Calculations on Os1 Si2 Zr2 (P4/mbm, tetragonal) with r2SCAN yield a density of states at the Fermi level with spin-orbit coupling of 0.32 per eV per atom and a binding energy per atom relative to free atoms (SOC included) of 6.58 eV per atom.

Calculations on La3IrSb (Pnma) with r2SCAN+rVV10 yield a density of states at the Fermi level with spin-orbit coupling of 0.54 per eV per atom.

Calculations on Hf2 Pt2 Sc1 (P4/mbm, tetragonal) with r2SCAN yield a density of states at the Fermi level with spin-orbit coupling of 0.78 per eV per atom and a binding energy per atom relative to free atoms (SOC included) of 6.26 eV per atom.

With r2SCAN, we obtain for Al1 Fe1 Pt1 (Cmcm, orthorhombic) a density of states at the Fermi level with spin-orbit coupling of 0.37 per eV per atom and a binding energy per atom relative to free atoms (SOC included) of 5.09 eV per atom.

With r2SCAN, we obtain for Pt1 Ru2 Sc4 Sn1 (R-3m, rhombohedral) a density of states at the Fermi level with spin-orbit coupling of 0.38 per eV per atom.

Calculations on C2 Ga1 Sb1 V4 (P-6m2, hexagonal) with r2SCAN yield a density of states at the Fermi level with spin-orbit coupling of 0.53 per eV per atom.

With r2SCAN, we obtain for Ir2 Si1 Zn1 (Cmcm, orthorhombic) a density of states at the Fermi level with spin-orbit coupling of 0.45 per eV per atom and a binding energy per atom relative to free atoms (SOC included) of 5.15 eV per atom.

Calculations on K4AgPu3Se8 (R-3m) with r2SCAN+rVV10 yield a density of states at the Fermi level with spin-orbit coupling of 0.74 per eV per atom.

Calculations on Cu1 Ni3 S8 Sn2 (Imm2, orthorhombic) with r2SCAN yield a density of states at the Fermi level with spin-orbit coupling of 0.42 per eV per atom.

Calculations on Au1 Ba2 In1 (P4/mmm, tetragonal) with r2SCAN yield a density of states at the Fermi level with spin-orbit coupling of 0.65 per eV per atom.

Calculations on Al4 Co1 Ir1 Rh2 (R-3m, rhombohedral) with r2SCAN yield a density of states at the Fermi level with spin-orbit coupling of 0.29 per eV per atom and a binding energy per atom relative to free atoms (SOC included) of 5.45 eV per atom.

Calculations on As1 Si1 Te2 Y4 (P2/m, monoclinic) with r2SCAN+rVV10 yield a density of states at the Fermi level with spin-orbit coupling of 0.27 per eV per atom.

Calculations on Pd3In2Sb (Cmcm) with r2SCAN yield a density of states at the Fermi level with spin-orbit coupling of 0.43 per eV per atom.

Calculations on Cu2 Mn1 Pt9 (P4/mmm, tetragonal) with r2SCAN yield a density of states at the Fermi level with spin-orbit coupling of 0.84 per eV per atom and a binding energy per atom relative to free atoms (SOC included) of 5.02 eV per atom.

With r2SCAN, we obtain for Li4Mn3TaS8 (R-3m) a density of states at the Fermi level with spin-orbit coupling of 0.34 per eV per atom and a binding energy per atom relative to free atoms (SOC included) of 4.16 eV per atom.

With r2SCAN, we obtain for Mg4Pd5Sn6 (R3m) a density of states at the Fermi level with spin-orbit coupling of 0.39 per eV per atom.